Within r2SCAN+rVV10, Ca5Te4Se in Immm (at 600 K) is found to have a frequency ω at which the normalized cumulative κL of 100 nm grains reaches 50% of 61 cm-1 and a frequency ω at which the normalized cumulative κL of 100 nm grains reaches 90% of 94 cm-1.

Within r²SCAN, Co5PtS8 in F-43m (T/K = 300) is found to have a frequency ω at which the normalized cumulative κL of 100 nm grains reaches 50% of 76 cm-1 and a frequency ω at which the normalized cumulative κL of 100 nm grains reaches 90% of 225 cm-1.

chalcopyrite BeSiN2 in I-42d (at 600 K) was studied in r²SCAN, where its frequency ω at which the normalized cumulative κL of 100 nm grains reaches 50% equals 280 cm-1 and its frequency ω at which the normalized cumulative κL of 100 nm grains reaches 90% equals 560 cm-1.

Sr2TmRuO6 in P21/c (T/K = 600) was studied in r²SCAN, where its frequency ω at which the normalized cumulative κL of 100 nm grains reaches 50% equals 68 cm-1 and its frequency ω at which the normalized cumulative κL of 100 nm grains reaches 90% equals 217 cm-1.

Within r2SCAN+rVV10, Cu2CdSiTe2Se2 in Fmm2 (T/K = 600) is found to have a frequency ω at which the normalized cumulative κL of 100 nm grains reaches 50% of 33 cm-1 and a frequency ω at which the normalized cumulative κL of 100 nm grains reaches 90% of 81 cm-1.

Within r2SCAN+rVV10, La2Hf2O5Te2 in I4/mmm (at 600 K) is found to have a frequency ω at which the normalized cumulative κL of 100 nm grains reaches 50% of 70 cm-1 and a frequency ω at which the normalized cumulative κL of 100 nm grains reaches 90% of 311 cm-1.

zircon-type EuCrO4 (T/K = 600) was studied in r²SCAN, where its frequency ω at which the normalized cumulative κL of 100 nm grains reaches 50% equals 55 cm-1 and its frequency ω at which the normalized cumulative κL of 100 nm grains reaches 90% equals 139 cm-1.

Ruddlesden-Popper SrLa2Al2O7 (T/K = 600) was studied in r²SCAN, where its frequency ω at which the normalized cumulative κL of 100 nm grains reaches 50% equals 143 cm-1 and its frequency ω at which the normalized cumulative κL of 100 nm grains reaches 90% equals 476 cm-1.

Within r2SCAN+U, norrishite (K0.5Li0.5MnSi2O6) (T/K = 300) is found to have a frequency ω at which the normalized cumulative κL of 100 nm grains reaches 50% of 144 cm-1 and a frequency ω at which the normalized cumulative κL of 100 nm grains reaches 90% of 335 cm-1.

Within r²SCAN, ZrNb3O6 in R-3 (at 300 K) is found to have a frequency ω at which the normalized cumulative κL of 100 nm grains reaches 50% of 77 cm-1 and a frequency ω at which the normalized cumulative κL of 100 nm grains reaches 90% of 200 cm-1.

BaMnRhO6 in P312 (T/K = 600) was studied in r²SCAN, where its frequency ω at which the normalized cumulative κL of 100 nm grains reaches 50% equals 76 cm-1 and its frequency ω at which the normalized cumulative κL of 100 nm grains reaches 90% equals 295 cm-1.

Within r2SCAN+rVV10, Ba2NiZrS5 in Cmc21 (T/K = 300) is found to have a frequency ω at which the normalized cumulative κL of 100 nm grains reaches 50% of 51 cm-1 and a frequency ω at which the normalized cumulative κL of 100 nm grains reaches 90% of 111 cm-1.